{"formula": "Mg2TiGeO6", "sg": "R3", "xc": "PBE+U", "cell volume V (hexagonal axes) [Å³]": 316.7, "number of formula units Z": 3, "volume per atom [Å³]": 10.56}
{"formula": "bismuth magnesium titanium oxide (Bi2MgTiO6)", "sg": "I4mm", "xc": "r2SCAN+rVV10", "unit cell volume (20 atoms) [Å³]": 258.4}
{"formula": "WIr2Co intermetallic", "sg": "Amm2", "xc": "HSE06 hybrid DFT", "remark": "doubtful", "conventional cell volume (16 atoms) [Å³]": 220.4}
{"formula": "Ti8Ru3Cu5 intermetallic", "sg": "P4mm", "xc": "HSE06 hybrid DFT", "unit cell volume [Å³]": 231.1, "number of atoms in the cell": 16}
{"formula": "Cs2In2Sb2I", "sg": "I4/mmm", "xc": "r2SCAN+rVV10", "unit cell volume [Å³]": 570.9, "number of formula units Z": 2}
{"formula": "Si4CGe3", "sg": "Pmm2", "xc": "PET-OMAD-S (machine-learned potential)", "unit cell volume [Å³]": 142.7, "number of formula units Z": 1, "volume per atom [Å³]": 17.83}
{"formula": "calcium silver fluoride (Ca2AgF6)", "sg": "P42/mnm", "xc": "r2SCAN meta-GGA", "unit cell volume [Å³]": 277.4, "number of atoms in the cell": 18}
{"formula": "Ga8As7P", "sg": "F-43m", "xc": "HSE06 hybrid DFT", "cell volume (64 atoms) [Å³]": 1446, "volume per atom [Å³]": 22.59}
{"formula": "Ca2SnTeO6", "sg": "C2/m", "xc": "DFT (PBE)", "unit cell volume (Z = 2) [Å³]": 275.8, "volume per atom [Å³]": 13.79}
{"formula": "TiW2CN2", "sg": "P-6m2", "xc": "PET-OMat-S (machine-learned potential)", "cell volume [Å³]": 61.56, "number of atoms in the cell": 6, "volume per atom [Å³]": 10.26}
{"formula": "Ge2SeTe", "sg": "P4/mmm", "xc": "LAK", "cell volume V [Å³]": 105.1, "number of formula units Z": 1}
{"formula": "zavaritskite (BiOF)", "xc": "r2SCAN meta-GGA", "cell volume V [Å³]": 87.00, "number of formula units Z": 2}